Simulation summary

[r2SCAN] O19PbTa7 [No. 5]: magnetic moment = 0.00 μB per formula unit
[r2SCAN] NiPdPt2 [No. 160]: magnetic moment = 1.89 μB per formula unit